Co3Si (No. 194); PET-MAD-S 1.6 (machine-learned potential); unit cell volume (Z = 2): 80.95 Å³